Computed values

Within r2SCAN, Sc6SbO12 [R-3] is found to have a vibrational entropy (50 K) of 15 J/(mol K), a vibrational entropy (100 K) of 68 J/(mol K), a vibrational entropy (200 K) of 215 J/(mol K), a vibrational entropy (298 K) of 346 J/(mol K), a vibrational entropy (600 K) of 633 J/(mol K) and a vibrational entropy (1000 K) of 864 J/(mol K).
Within r2SCAN, PtCu2Au3 intermetallic [C2/m] is found to have an energy above hull of 38 meV/atom, a cohesive energy of 4.01 eV/atom, a states at Fermi level of 0.30 per eV per atom, an unenhanced Sommerfeld coefficient of 4.20 mJ/(mol K²), a density of 16.57 g/cm³ and a formation energy with spin-orbit coupling of -0.051 eV/atom.
Within PBEsol+DMFT, the (001) surface of Ti2TaGe6 [C222] (6.7 Å film) is found to have an electronic heat capacity coefficient γ of 20.484 mJ/(mol K²).
Na4Li7Cu3SnTe9 [C2221] was studied in r2SCAN, harmonic, where its ratio of the lowest phonon gap's upper edge to its lower (1 if there is no gap) by r2SCAN equals 1.08, its zero-point energy by r2SCAN equals 29.6 meV per atom and its vibrational entropy at 298 K by r2SCAN equals 917 J/(mol K).